When GaIn4B2P7 (Imm2) (+2% biaxial strain in the (010) plane) is calculated with r2SCAN, the calculated band gap is 0.56 eV. When In6BaBr8 (P-3) is calculated with r2SCAN+rVV10, the mean Bader charge (Ba) is 1.56 e, the mean Bader charge (In) is 0.69 e and the mean Bader charge (Br) is -0.71 e. When In4AlBP2Bi4 (C222) (2 + 2 superlattice) is calculated with PBEsol, the formation energy is 0.17 eV per atom. We ran r2SCAN+rVV10 with HSE06 band edges on a film of cubic Ti2C(110) on cubic BaZrO3(110), lattice match 2 (remark: this method failed a lab check: a barrier's change between two metals on one substrate) and found that its electron barrier is 0.517 eV and its hole barrier is 4.16 eV. When an O dopant on an As site in MgCaBaAsP (Cmc21) is calculated with r2SCAN+rVV10 with HSE06 band edges (remark: further charges may be stable), the transition level above valence band (+1/0) is 1.29 eV and the transition level below conduction band (+1/0) is 0.02 eV. We ran r2SCAN+rVV10 on La3AlSn3 (C2/m) and found that its density is 6.49 g/cm³, its energy above competing phases is 25 meV/atom, its cohesive energy is 4.65 eV/atom and its states at Fermi level is 0.70 per eV per atom. When SnPbLi2S2Se2 (P2) is calculated with vdW-DF3-opt1, the calculated band gap is 1.58 eV. When HfPt6Al (P4/mmm) is calculated with r2SCAN, the volume is 15.4 Å³ per atom. When Y2MgPd4Ge3 (P-4m2) is calculated with r2SCAN, the resistivity times mean free path along worst axis is 26.3 ×10⁻¹⁶ Ω m². When tetragonal WB(112)/kesterite Cu2ZnGeTe4(001) is calculated with r2SCAN+rVV10 (remark: this method failed a lab check: work of separation), the work of separation is 1.59 J/m². We ran r2SCAN with HSE06 band edges on a Dy dopant on a La site in Y3LaO6 (C2) (site 2a at 0 0 0, in the growth that favours it most) (remark: further charges may be stable) and found that its formation energy with Fermi level at valence band top (charge 0) is -0.07 eV. When a P dopant on a Si site paired with a Ge-site vacancy in zincblende SiGe (F-43m) (an ordered alloy) is calculated with HSE06 (remark: P_Si–v_Ge(0) can rearrange into a lower defect; P_Si(+1) can rearrange into a lower defect; v_Ge(0) can rearrange into a lower defect), the binding energy (positive if they attract) (Fermi level at the valence band's top) is 0.63 eV and the binding energy (positive if they attract) (between neutral defects) is 1.73 eV. We ran r2SCAN on CeCsF6 (P42/m) and found that its energy above hull is 101 meV/atom, its cohesive energy is 4.47 eV/atom and its density is 3.83 g/cm³. When Ga8RuU2 (P4/mmm) (+2.4% uniaxial strain along [001], other dimensions held) is calculated with PET-OMat-S (machine-learned potential) (remark: not the ground state), the energy relative to the unstrained cell is 4.956 meV/atom and the uniaxial stress, positive in tension is 3.347 GPa. We ran r2SCAN+rVV10 with HSE06 band edges on 1L-BiOCl supported on Pd(110) (remark: this method failed a lab check: a barrier's change between two contacts, against spectra) and found that its hole barrier is 3.44 eV. We ran HSE06+SOC on holes in LiY3Si2O8F2 (C2/c) (remark: The holes are so heavy that they may hop rather than move in bands, which the calculation assumes) and found that its Seebeck coefficient at 300 K (doping 1e+18 per cm³) is 718 μV/K, its Seebeck coefficient at 300 K (doping 1e+19 per cm³) is 519 μV/K and its Seebeck coefficient at 300 K (doping 1e+20 per cm³) is 322 μV/K.